Formula, Symmetry, Functional, Volume of the conventional unit cell [Å³], Number of formula units Z
HfN2Ti, "P-6m2, hexagonal", PET-OMAD-S (machine-learned potential), 41.36, 1